DFT results

| Crystal | Space group | Method | Remark | Result |
|---|---|---|---|---|
| ZnAl₅ | P6₃/mmc | PBEsol | - | total magnetic moment 0.00 μB/formula unit |
| cubic BaFeO3 | Pm-3m | r²SCAN+U | - | net magnetic moment per formula unit 4.01 μB |
| RbKNi₂F₆ | P4/mmm | r²SCAN | - | magnetic moment per formula unit 0.00 μB |
| Mn₁₅Co₂₁Zn₂ | P-1 | r²SCAN | - | total magnetic moment per formula unit 80.64 μB |
| KBaBi | P-62m | r²SCAN | - | magnetic moment per formula unit 0.00 μB |
| cobalt ultraphosphate | P2₁/c | r²SCAN+U | - | total spin moment per formula unit 0.00 μB |
| Nb₂Mn₂₁B₆ | Fm-3m | r²SCAN | - | total spin moment per formula unit 11.69 μB |
| MgMnO₂ | P4/mmm | r²SCAN | not the ground state | total magnetic moment per formula unit 5.0 μB |
| orthorhombic SrSnO3 | Pnma | r²SCAN | - | net magnetic moment 0.00 μB/formula unit |
| LiTlO₂ | I4₁/amd | r²SCANh | - | total magnetic moment 0.00 μB per formula unit |
| RhAsO₄ | I4₁md | r²SCAN+rVV10 | - | magnetic moment per formula unit 0.00 μB |
| Pd2Si | P-62m | rVV10 | - | net magnetic moment 0.00 μB per formula unit |
| NiSnF₆·6H₂O | R-3 | r²SCAN+U+rVV10 | - | net magnetic moment 2.00 μB/formula unit |
| Cs₁₆SF₁₅ | Fm-3m | r²SCAN | the magnetic order is undecided | total spin moment 1.00 μB/formula unit |
| K₃(CO₃)F | R-3c | PBE0 | - | net moment 0.00 μB per formula unit |
| ScNb₃Si₄Se₄ | P4mm | r²SCAN+rVV10 | - | magnetic moment 0.00 μB/formula unit |